LDA predicts that aluminium monoxycarbide [P-4m2, tetragonal] has a unit cell volume of 43.88 Å³ and a number of atoms in the cell of 4. PET-OMat-S (machine-learned potential) predicts that the Pd-Au-Sn compound PdAu3Sn [P3m1, trigonal] has a unit cell volume of 101.2 Å³ and a number of atoms in the cell of 5. r²SCAN+D4 gives Cd2At2IO9(IO3) [P21, monoclinic] a cell volume V of 549.7 Å³ and a number of atoms in the cell of 36. r2SCAN predicts that barium platinum phosphide (Ba8Pt3P) [R-3m, rhombohedral] has a unit cell volume (hexagonal axes) of 1700 Å³ and a number of atoms in the cell of 36.